DFT results

PBEsol+DMFT run on ZrVTe4 [P-3m1, trigonal], 1/1 superlattice finished: electronic specific heat coefficient = 32.256 mJ/(mol K²)
PBEsol+DMFT run on FePdAl2 [P4/mmm, tetragonal] finished: electronic specific heat coefficient = 2.724 mJ/(mol K²)
PBEsol+DMFT run on TbNi2P2(100) slab [I4/mmm, tetragonal], 7.7 Å thick layer finished: electronic specific heat coefficient = 4.900 mJ/(mol K²)
PBEsol+DMFT run on MoAlO4 [Cmmm, orthorhombic] finished: electronic specific heat coefficient = 4.950 mJ/(mol K²)
PBEsol+DMFT run on PdCo2Ge2(100) slab [P4/mbm, tetragonal], 6.8 Å thick layer finished: electronic specific heat coefficient = 37.815 mJ/(mol K²)
PBEsol+DMFT run on Nb2Pd [Fmmm, orthorhombic] finished: electronic specific heat coefficient = 5.298 mJ/(mol K²)
PBEsol+DMFT run on ScTi5 [P-62m, hexagonal] finished: electronic specific heat coefficient = 17.148 mJ/(mol K²)
PBEsol+DMFT run on NbPdSi [Pnma, orthorhombic], -1.2% (010) biaxial strain finished: electronic specific heat coefficient = 4.572 mJ/(mol K²)
PBEsol+DMFT run on rutile VO2 [P42/mnm], at 2.5 GPa finished: electronic specific heat coefficient = 19.020 mJ/(mol K²)
PBEsol+DMFT run on CoNi2Ga [P4/mmm, tetragonal], -1% (001) biaxial strain finished: electronic specific heat coefficient = 66.12 mJ/(mol K²)
PBEsol+DMFT run on Co5In2Ni [R3m, rhombohedral] finished: electronic specific heat coefficient = 140.48 mJ/(mol K²)
PBEsol+DMFT run on CoPtCu10 [C2/m, monoclinic], under an applied pressure of 1.5 GPa finished: electronic specific heat coefficient = 50.89 mJ/(mol K²)